SrBi2O6 (#162) was studied in r2SCAN, where its energy above hull equals 21 meV/atom, its cohesive energy equals 4.09 eV/atom, its density equals 6.92 g/cm³ and its formation energy with spin-orbit coupling equals -1.391 eV/atom.
Within r2SCAN+U+rVV10, K3NaFeCl6 (C2/c) is found to have an energy above hull of 0.0 meV/atom and a density of 2.43 g/cm³. In experiments on K3NaFeCl6 (rinneite, R-3c), the density is 2.34 g/cm³.
Cs2SnSe2S (#12) was studied in r2SCAN+rVV10, where its energy above hull equals 0.0 meV/atom, its cohesive energy equals 3.38 eV/atom, its density equals 4.15 g/cm³ and its formation energy with spin-orbit coupling equals -1.128 eV/atom.
Within r2SCAN+rVV10, C20H36NiS8 (#2) is found to have an energy above hull of 78 meV/atom, a cohesive energy of 4.24 eV/atom and a density of 1.48 g/cm³.
PuTa2O7 (#12) was studied in r2SCAN+U, where its energy above hull equals 0.0 meV/atom and its density equals 9.86 g/cm³.
Within r2SCAN, Sr2CmNbO6 (P21/c) is found to have an energy above hull of 0.0 meV/atom, a cohesive energy of 6.35 eV/atom, a density of 6.94 g/cm³, a net moment of 0.00 μB per formula unit and a formation energy with spin-orbit coupling of -3.262 eV/atom.
Rb6ZnTe4 (#186) was studied in r2SCAN+rVV10, where its energy above hull equals 0.0 meV/atom, its cohesive energy equals 2.65 eV/atom, its density equals 3.87 g/cm³ and its formation energy with spin-orbit coupling equals -1.127 eV/atom.
CmCoH4 (#63) was studied in r2SCAN, where its energy above hull equals 0.0 meV/atom, its cohesive energy equals 3.45 eV/atom, its density equals 9.88 g/cm³, its net moment equals 0.00 μB per formula unit and its formation energy with spin-orbit coupling equals -0.465 eV/atom.
LuYSi2O7 (#5) was studied in r2SCAN, where its energy above hull equals 0.0 meV/atom, its cohesive energy equals 6.92 eV/atom and its density equals 5.11 g/cm³.
K6HBr5 (#12) was studied in r2SCAN+rVV10, where its energy above hull equals 18 meV/atom, its cohesive energy equals 2.96 eV/atom and its density equals 2.64 g/cm³.
Y4Si3S12 (#161) was studied in r2SCAN, where its energy above hull equals 16 meV/atom, its cohesive energy equals 5.09 eV/atom and its density equals 3.42 g/cm³. When Y4Si3S12 (R3c) is measured, the density is 3.5 g/cm³ (trigonal, X-ray density).
C32H16Cl2N8Sn (#2) was studied in r2SCAN+rVV10, where its energy above hull equals 215 meV/atom, its cohesive energy equals 5.57 eV/atom, its density equals 1.84 g/cm³ and its formation energy with spin-orbit coupling equals -0.001 eV/atom.
Within r2SCAN, Zn4MnSe5 (P3m1) is found to have an energy above hull of 9 meV/atom, a cohesive energy of 3.03 eV/atom and a density of 5.09 g/cm³. Experimentally, Zn0.8Mn0.2Se (alloy, wurtzite, P63mc) has a density of 5.0685 g/cm³ (X-ray density, X-ray diffraction).
C14H16N2O6 (#14) was studied in r2SCAN+rVV10, where its energy above hull equals 193 meV/atom, its cohesive energy equals 4.90 eV/atom and its density equals 1.53 g/cm³.
Within r2SCAN+rVV10, FrLaHgSe3 (Cmcm) is found to have an energy above hull of 0.0 meV/atom, a density of 6.54 g/cm³ and a formation energy with spin-orbit coupling of -1.504 eV/atom.
Within r2SCAN, Sc3Np(BO3)4 (#5) is found to have an energy above hull of 0.0 meV/atom, a cohesive energy of 7.00 eV/atom, a density of 4.57 g/cm³ and a formation energy with spin-orbit coupling of -3.217 eV/atom.